| Crystal | Space group | Functional | Result |
|---|---|---|---|
| monoclinic Cs$_{2}$RbUS$_{4}$ | P2/m, monoclinic | r2SCAN+rVV10 | volume of the conventional unit cell (8 atoms) 263.7 Å³ |
| rhombohedral InGa$_{3}$S$_{4}$ | R3m, rhombohedral | r2SCAN+D3(BJ) | volume of the conventional unit cell (hexagonal axes) 543.8 Å³; number of atoms in the cell 24; volume per atom 22.66 Å³ |
| tetragonal TaNbRu$_{3}$Co$_{3}$ | P4mm, tetragonal | rSCAN | volume of the conventional unit cell 105.6 Å³; number of atoms in the cell 8 |
| trigonal In$_{3}$B$_{3}$P$_{5}$As | P3m1, trigonal | GGA-PBE | volume of the conventional unit cell (12 atoms) 226.4 Å³; volume per atom 18.86 Å³ |
| GeSb2Te4 | I-4m2 | r²SCAN | volume of the conventional unit cell 444.9 Å³; number of formula units Z 2 |
| orthorhombic NbNiGa | Cmcm, orthorhombic | GGA-PBE | volume of the conventional unit cell (24 atoms) 340.8 Å³ |
| tetragonal MgPdGa$_{6}$ | P4/mmm, tetragonal | MS2 | volume of the conventional unit cell 143.8 Å³; number of formula units Z 1; volume per atom 17.97 Å³ |
| Ir | - | GGA-PBE | volume of the conventional unit cell 57.98 Å³; number of atoms in the cell 4 |
| AuIn2 | Fm-3m | SevenNet-0 (machine-learned potential) | volume of the conventional unit cell (Z = 4) 299.4 Å³ |
| tetragonal Cd$_{6}$S$_{3}$Se$_{2}$Te | P4/mmm, tetragonal | GGA-PBE | volume of the conventional unit cell 278.4 Å³; number of formula units Z 1 |
| monoclinic Si | P2$_{1}$/m, monoclinic | GFN1-xTB (tight binding) | volume of the conventional unit cell 226.5 Å³; number of atoms in the cell 10 |
| orthorhombic SnSi$_{3}$ | Fmm2, orthorhombic | GFN1-xTB (tight binding) | volume of the conventional unit cell 407.1 Å³; number of atoms in the cell 16 |
| cubic USi$_{3}$ | Pm$\bar{3}$m, cubic | CHGNet 0.3.0 (machine-learned potential) | volume of the conventional unit cell (Z = 1) 65.30 Å³ |
| rhombohedral PbIn$_{2}$ZrO$_{6}$ | R32, rhombohedral | GGA-PBE | volume of the conventional unit cell (hexagonal axes) 418.7 Å³; number of formula units Z 3; volume per atom 13.96 Å³ |
| cubic WO$_{2}$ | Fm$\bar{3}$m, cubic | r²SCAN | volume of the conventional unit cell (Z = 4) 117.9 Å³ |
| rhombohedral Mg$_{3}$Sc$_{6}$Zr$_{2}$Te$_{14}$Se$_{2}$ | R3m, rhombohedral | r2SCAN+rVV10 | volume of the conventional unit cell (hexagonal axes, 81 atoms) 2501 Å³ |
| monoclinic MnPtS$_{4}$ | P2/m, monoclinic | DFT-LDA | volume of the conventional unit cell 96.43 Å³; number of formula units Z 1 |
| Zn2As2O7 | C2/m | r²SCAN | volume of the conventional unit cell 262.7 Å³; number of atoms in the cell 22; volume per atom 11.94 Å³ |
| tetragonal Y$_{5}$Cd$_{4}$ | I4/mmm, tetragonal | r²SCAN | volume of the conventional unit cell 485.5 Å³; number of formula units Z 2 |
| rhombohedral Ga$_{7}$P$_{2}$As$_{2}$Sb$_{3}$ | R3m, rhombohedral | r²SCAN | volume of the conventional unit cell (hexagonal axes) 1033 Å³; number of formula units Z 3 |
| orthorhombic Bi$_{2}$WO$_{6}$ | Aea2, orthorhombic | r²SCAN | volume of the conventional unit cell (Z = 4) 502.2 Å³ |
| Lu4In2O9 | P-3c1 | HSE | volume of the conventional unit cell 402.3 Å³; number of formula units Z 2; volume per atom 13.41 Å³ |
| trigonal CaRe$_{2}$O$_{8}$ | P$\bar{3}$m1, trigonal | r2SCAN+rVV10 | volume of the conventional unit cell (11 atoms) 169.8 Å³ |
| rhombohedral InAl$_{3}$O$_{6}$ | R$\bar{3}$, rhombohedral | DFT-LDA | volume of the conventional unit cell (hexagonal axes) 296.2 Å³; number of formula units Z 3; volume per atom 9.873 Å³ |